- monoclinic KBiGeS3 (No. 11): r2SCAN+rVV10 zz component of the K electric-field-gradient tensor in its principal axis system -1.46 ×10²¹ V/m², K-site field-gradient asymmetry parameter 0.22, size of the K NMR quadrupolar coupling C_Q 2.13 MHz, highest K NQR frequency 1.08 MHz, zz component of the Bi electric-field-gradient tensor in its principal axis system 3.86 ×10²¹ V/m², Bi-site field-gradient asymmetry parameter 0.62